Simulation summary

DFT-PBEsol run on ordered Al0.5In0.5S (space group #31) finished: unit cell volume = 172.9 Å³, number of atoms in the cell = 8, volume per atom = 21.61 Å³
DFT-PBE run on Ga5AlAs3Sb3 (space group #156) finished: unit cell volume (12 atoms) = 322.1 Å³
r2SCAN+rVV10 run on NbVS4 (space group #35) finished: unit cell volume (Z = 2) = 228.2 Å³
r2SCAN+U run on La2Cu2O5 (space group #2) finished: unit cell volume = 349.9 Å³, number of formula units Z = 3
PET-OMat-S (machine-learned potential) run on MgCuAsBr (space group P4/mmm) finished: unit cell volume (Z = 1) = 80.51 Å³
Stillinger-Weber (force field) run on CdHg5Se2Te4 (space group C2) finished: unit cell volume = 762.2 Å³, number of atoms in the cell = 24
DFT-r2SCAN run on Na2Ra3HgAs2S2 (space group #164) finished: unit cell volume = 336.4 Å³, number of atoms in the cell = 10
MACE-MPA-0 (machine-learned potential) run on magnesium germanium arsenide (MgGeAs2) (space group #122) finished: unit cell volume = 410.2 Å³, number of atoms in the cell = 16, volume per atom = 25.64 Å³
r2SCAN+rVV10 run on ordered Rh2ZnSn0.5Ge0.5 (space group #123) finished: unit cell volume = 112.4 Å³, number of atoms in the cell = 8
PET-OMat-S (machine-learned potential) run on cubic sodium bismuthide finished: unit cell volume = 458.7 Å³, number of atoms in the cell = 16
DFT-r2SCAN run on La4Ni7Sn8 (space group #111) finished: unit cell volume (Z = 1) = 403.8 Å³
MACE-MPA-0 (machine-learned potential) run on Cd2LuSbO6 (space group #12) finished: unit cell volume (Z = 2) = 260.8 Å³
SOGGA run on Ge2Sn2S3Se (space group #6) finished: unit cell volume = 172.8 Å³, number of formula units Z = 1
DFT-HSE06 run on Y6P2Sb3As (space group #8) finished: unit cell volume (24 atoms) = 632.0 Å³
r2SCAN+SOC run on Ag2AuSbTe4 (space group I-42m) finished: unit cell volume = 525.1 Å³, number of atoms in the cell = 16
DFT-PBEsol run on VWN2 (space group #25) finished: unit cell volume (4 atoms) = 37.10 Å³
DFT-PBEsol run on tin monosulfide (SnS) (space group #87) finished: unit cell volume (16 atoms) = 458.0 Å³
DFT-r2SCAN run on ordered CdS0.5Se0.5 (space group #115) finished: unit cell volume (4 atoms) = 108.6 Å³
DFT-PBE run on Zr2Ag (space group #69) finished: unit cell volume = 256.7 Å³, number of formula units Z = 4
DFT-PBE run on cubic SnHfO3 finished: unit cell volume (5 atoms) = 69.98 Å³
BEEF-vdW run on Co3Ni3In2 (space group R3m) finished: unit cell volume (hexagonal axes) = 323.6 Å³, number of atoms in the cell = 24, volume per atom = 13.48 Å³
DFT-PBEsol run on Sr2SnO3F2 (space group #129) finished: unit cell volume (Z = 2) = 241.2 Å³, volume per atom = 15.07 Å³
DFT (LDA) run on ordered Ga0.5Al0.5N (space group #59) finished: unit cell volume = 70.05 Å³, number of atoms in the cell = 8, volume per atom = 8.757 Å³
DFT-HSE06 run on ilmenite-type CuVO3 (space group #148) finished: unit cell volume (hexagonal axes) = 306.0 Å³, number of atoms in the cell = 30, volume per atom = 10.20 Å³
optPBE-vdW run on BeZnSn2N4 (space group #82) finished: unit cell volume (Z = 2) = 202.1 Å³, volume per atom = 12.63 Å³
DFT-PBEsol run on VMo6Cr (space group Cmmm) finished: unit cell volume = 232.8 Å³, number of atoms in the cell = 16
DFT (LDA) run on AgCuO (space group Cmme) finished: unit cell volume = 168.3 Å³, number of atoms in the cell = 12
HSE12s run on zinc-blende Si0.5Ge0.5 finished: unit cell volume = 170.6 Å³, number of atoms in the cell = 8, volume per atom = 21.33 Å³
r2SCAN+rVV10 run on C24H30Cl2N6Pd (space group P-1) finished: unit cell volume = 607.3 Å³, number of atoms in the cell = 63, volume per atom = 9.640 Å³
DFT-r2SCAN run on RhCu5 (space group #12) finished: unit cell volume = 143.1 Å³, number of formula units Z = 2, volume per atom = 11.92 Å³
r2SCAN+U run on CsCoF4 (space group P4/nmm) finished: unit cell volume (Z = 4) = 388.3 Å³, volume per atom = 16.18 Å³
r2SCAN+rVV10 run on AuGeAs (space group P3m1) finished: unit cell volume (Z = 1) = 56.76 Å³, volume per atom = 18.92 Å³